* KNa₂MnH₅ [I4/mcm]: r2SCAN density ρ 1.85 g/cm^3, cohesive energy 2.18 eV per atom
* BaRh₃As₂ [P6/mmm]: r2SCAN density ρ 8.91 g/cm^3, formation energy ΔEcp relative to the most competing phases 88 meV atom⁻¹, cohesive energy 4.71 eV per atom, density of states at the Fermi level 0.69 per eV per atom
* ThAg₂ [I4/mmm]: PBEsol density ρ 11.30 g/cm^3, density of states at the Fermi level 0.70 per eV per atom
* NaCuFe₂Se₃S [Cm]: r2SCAN density ρ 4.05 g/cm^3, formation energy ΔEcp relative to the most competing phases 19 meV atom⁻¹, cohesive energy 3.71 eV per atom
* RbSc(CN₂)₂ [R-3m]: r2SCAN density ρ 3.00 g/cm^3, formation energy ΔEcp relative to the most competing phases 67 meV atom⁻¹, cohesive energy 5.60 eV per atom
* PaAs [Fm-3m]: r2SCAN density ρ 10.52 g/cm^3, cohesive energy 5.83 eV per atom, density of states at the Fermi level 0.821 per eV per atom
* Li₂CaHg [Fm-3m]: r²SCAN+rVV10 density ρ 5.06 g/cm^3, formation energy ΔEcp relative to the most competing phases 73 meV atom⁻¹, cohesive energy 1.80 eV per atom, density of states at the Fermi level 0.77 per eV per atom
* sodium hexafluorotantalate [Fm-3m]: r2SCAN density ρ 3.62 g/cm^3, formation energy ΔEcp relative to the most competing phases -67 meV atom⁻¹, cohesive energy 5.26 eV per atom